First-principles data

Crystal & Space group & Theory & Remark & Result \\
\hline
ZrK$_{2}$Br$_{2}$Cl$_{4}$ & C2/m & r2SCAN+rVV10 & - & magnetic moment 0.00 μB per formula unit \\
LuScMn2Ru2Si4 & C222 & optB88-vdW & another spin order may be lower & total spin moment 5.38 μB per formula unit \\
NaSi2B12O5 & C2/m & r2SCAN+rVV10 & - & magnetic moment per formula unit 0.00 μB \\
ZrSc$_{4}$N$_{4}$ & I4/m & r²SCAN & - & net magnetic moment 0.00 μB/formula unit \\
MgKP$_{3}$O$_{9}$ & P$\bar{6}$c2 & r2SCAN0 & - & magnetic moment 0.00 μB per formula unit \\
HgMn$_{4}$STe$_{4}$ & R3m & GGA-PBEsol & not the ground state & net magnetic moment 19.44 μB/formula unit \\
Be$_{7}$SiN$_{6}$ & P31m & r²SCAN & - & magnetic moment 0.00 μB/formula unit \\
Ti$_{2}$BaSb$_{2}$S & P4/mmm & GGA-PBE & another spin order may be lower & net moment per formula unit 1.65 μB \\